Calculated properties

Task: estimate the PBEsol result for HfO₄Zn₂ (Pbam, no. 55) (remark: without LO-TO splitting).
Answer: top optical phonon 684 cm-1

Q: What does r2SCAN give for CaNiZn (Imma, no. 74)?
A: The energy of formation is -0.20 eV/atom.

Q: What does PBE give for B₆Sr (Pm3̄m, no. 221)?
A: The volume is 10.6 Å³/atom.

Task: estimate the r2SCAN result for Ti2PdZn8 (C2/m).
Answer: resistivity times mean free path along worst axis 35.1 ×10⁻¹⁶ Ω m²

Task: estimate the r2SCAN+rVV10 with HSE06 band edges result for P-3m1 HfS2(0001) on I-42d CuGaS2(101).
Answer: valence offset (film less substrate) -1.03 eV and conduction offset (film less substrate) -1.37 eV

Task: estimate the evGW@r2SCAN result for ClHg (I4/mmm, no. 139).
Answer: calculated smallest direct gap 5.376 eV

Task: estimate the r2SCAN+rVV10 result for F₉KO₂Tc₂ (P2/c, no. 13).
Answer: electron mass (at 25° from [101]) 8.1 m_e, electron mass (at 26° from [10−1]) 14 m_e and electron mass (along b) 22 m_e

Task: estimate the HSE06+SOC result for B2 ZnZr.
Answer: undoped Seebeck coefficient with scattering by density of states (300 K) -4 μV/K, undoped Seebeck coefficient with scattering by density of states (600 K) -3 μV/K and undoped Seebeck coefficient with scattering by density of states (900 K) -2 μV/K